Ba3Au3Zn8 [No. 71]
functional: r2SCAN meta-GGA
shortest Zn–Zn distance: 2.52 Å
shortest Au–Zn distance: 2.57 Å
shortest Ba–Au distance: 3.20 Å

InSbS2 [No. 123]
functional: MACE-MPA-0 (machine-learned potential)
formation enthalpy: -0.18 eV per atom

NdPdGe2 [No. 63]
functional: r2SCAN meta-GGA
plasma frequency: 4.6 eV
root mean square electron velocity on the Fermi surface: 0.71 ×10⁶ m/s
ħω_ln: 11 meV
α²F(ω)/ω-weighted RMS phonon energy: 13 meV
electron-phonon coupling constant λ times mean square phonon energy: 93 meV²
energy below which phonons contribute 50% of the EPC constant λ: 10 meV

KBaMnCl5 [No. 15]
functional: r2SCAN+U+rVV10
conduction-band density-of-states effective mass: 0.30 m0
N_C (300 K): 4.1e+18 cm⁻³
energy separation to the next conduction band of the same spin: 1.10 eV
energy of the opposite-spin conduction band minimum above the CBM: 0.32 eV
hole mass: 6.7 m0
m*_DOS,h: 3.3 m0

BaAu2Sn2 [No. 139], under +3% shear between [110] and [001]
functional: MS-PBEl
mean density of states in a window of roughly ±0.2 eV centred on E_F: 0.445 states/eV per atom
E(ε) − E(0): 2.366 meV per atom
shear stress: 0.977 GPa

Ca4SOF4 [C2/m]
functional: r2SCAN meta-GGA
remark: without LO-TO splitting
highest optical phonon frequency at Γ: 375 cm⁻¹

Ag8AuIn2 [C2/m]
functional: r2SCAN meta-GGA
average volume of silver atoms by Bader partitioning: 17.7 Å3
average volume of gold atoms by Bader partitioning: 20.4 Å3
average volume of indium atoms by Bader partitioning: 18.9 Å3

C9H11FN2O3 [No. 2]
functional: r2SCAN+rVV10
C45: 0.0 GPa
C46: 1.6 GPa
C56: -2.1 GPa

Mg2InNbO6 [R3]
functional: r2SCAN meta-GGA
Fröhlich α for holes: 3.8
electron polaron coupling constant α: 2.8

non-crystalline Hf0.57Si0.43O1.66N0.23
functional: r2SCAN+rVV10
remark: a learned potential made the glass; this method failed its lab check; its conductivities tend to be low
Allen–Feldman thermal conductivity κ_AF at T = 600 K: 0.809 W/(m·K)

AgAlSi2O6 [No. 15]
functional: r2SCAN meta-GGA
mean atomic volume: 13.1 Å³/atom

NbIrSi [No. 11]
functional: r2SCAN meta-GGA
real part of the dielectric function at 633 nm: 10
imaginary dielectric function ε_2(633 nm): 30

hexavanadium tridecaoxide [No. 8]
functional: HSE06 hybrid DFT
theoretical bandgap energy: 0.00 eV
experimental value: V6O13 (phase not stated): band gap = 0.12 eV (100 K, insulating phase, approximate, angle-integrated photoemission gap, soft X-ray photoemission)

MoPd6Sn [P4/mmm]
functional: r2SCAN meta-GGA
theoretical band gap with SOC: 0.00 eV

Ca3Ir8B6 [No. 69]
functional: r2SCAN meta-GGA
mean imaginary part of the interband dielectric function from 800 to 2500 nm: 23

Ca3Ga2Ge3 [No. 62]
functional: r2SCAN meta-GGA
net spin moment: 0.00 μB per atom